Task: estimate the HSE result for Ti₂S (P6₃/mmc) (fixed Ti₂Se cell).
Answer: mean density of states in a window of roughly ±0.2 eV centred on EF 0.518 states/eV per atom, isotropic shear modulus μ (Hill approximation) 53.82 GPa, Young's modulus (Voigt–Reuss–Hill average) 136.7 GPa, C11 143.2 GPa, C12 91.36 GPa and C13 45.80 GPa

Task: estimate the DFT-LDA result for AgZn₅ (Cmmm).
Answer: mean density of states in a window of roughly ±0.2 eV centred on EF 0.298 states/eV per atom

Q: What does AM05 give for Co6PtPd (Fm-3m)?
A: The mean density of states in a window of roughly ±0.2 eV centred on EF is 1.161 states/eV per atom, the spin polarization near EF is -73.62 % and the maximum spin magnetic moment on a single atom is 1.672 Bohr magnetons.

Q: What does optPBE-vdW give for Ta₂VRh (P4/mmm)?
A: The mean density of states in a window of roughly ±0.2 eV centred on EF is 0.878 states/eV per atom and the average Fermi velocity is 3.251 10⁵ m/s.